Calculated properties

PBE predicts that Be2SiC2 (space group P4_2/nmc) has a total spin moment of 0.00 μB per formula unit.

r2SCAN gives MnTiO3 (space group Pnma) a total spin moment of 0.00 μB per formula unit.

r²SCAN+rVV10 gives Zn2MgTeSe2 (space group I-4m2) a total spin moment of 0.00 μB per formula unit.

r²SCAN+rVV10 gives r-BS a total spin moment of 0.00 μB per formula unit.

r²SCAN+U gives PaTaVO6 (space group P-31c) a total spin moment of 0.00 μB per formula unit.

r²SCAN+D4 predicts that TiSb2O6 (space group P3) has a total spin moment of 0.00 μB per formula unit.

r2SCAN predicts that W2BiLaO9 (space group P2_1/c) has a total spin moment of 0.00 μB per formula unit.

r²SCAN+D4 predicts that Sb3S2 (space group C2/m) has a total spin moment of 0.00 μB per formula unit.

HSE06 predicts that LiCu7Mo3O16(ClO4) (space group Pm) (remark: the magnetic order is undecided) has a total spin moment of 1.00 μB per formula unit.

r2SCAN gives SnNa4Se4 (space group P-42_1c) a total spin moment of 0.00 μB per formula unit.

r2SCAN predicts that IrAu (space group Pm-3m) (remark: another spin order may be lower) has a total spin moment of 1.00 μB per formula unit.

PBEsol predicts that CuMnOS (space group Pm) has a total spin moment of 0.00 μB per formula unit.